DFT results

[GGA-PBEsol] NiK2Se2 (space group Immm): unit cell volume = 249.3 Å³, number of formula units Z = 2
[SevenNet-0 (machine-learned potential)] La8O8TeSSe2 (space group C2/m): unit cell volume (Z = 2) = 847.5 Å³
[GGA-PBE] CdCaO2 (space group P4/mmm): volume of the unit cell (Z = 1) = 59.85 Å³
[PET-OMat-S (machine-learned potential)] Ti2NiFeO6 (space group R3): volume of the unit cell (hexagonal axes) = 319.2 Å³, number of formula units Z = 3
[GGA-PBEsol] Ga2Al3 (space group Immm): conventional cell volume = 167.7 Å³, number of atoms in the cell = 10, volume per atom = 16.77 Å³
[r²SCAN] WVNb2C3 (space group R3m): volume of the conventional unit cell (hexagonal axes) = 243.9 Å³, number of formula units Z = 3
[r2SCAN+rVV10] SnCrTe2 (space group R-3m): cell volume V (hexagonal axes) = 324.6 Å³, number of atoms in the cell = 12
[r2SCAN+D3(BJ)] wolframite-type NbScO4: conventional cell volume (Z = 2) = 138.4 Å³
[PET-OMAD-S (machine-learned potential)] A15 PtCr3: cell volume V = 98.25 Å³, number of formula units Z = 2
[r²SCAN] ordered Zr0.5Ti0.5O2 (space group I41md): cell volume V (24 atoms) = 278.9 Å³
[GGA-PBEsol] AlGaCu (space group I4mm): cell volume (Z = 2) = 86.39 Å³
[r2SCAN+rVV10] Bi2CeCs3Se6 (space group C2/m): cell volume (24 atoms) = 816.7 Å³, volume per atom = 34.03 Å³
[GGA-PBE] CdO (space group Fm-3m): cell volume V (8 atoms) = 109.4 Å³
[r²SCAN] NiCo3 (space group I4/mmm): unit-cell volume = 170.7 Å³, number of atoms in the cell = 16
[PBE+U] Rb2Fe2Ta4O13 (space group C2/m): unit cell volume (42 atoms) = 626.2 Å³
[MEAM (force field)] PdCo4 (space group I4/mmm): volume of the unit cell (Z = 2) = 118.5 Å³, volume per atom = 11.85 Å³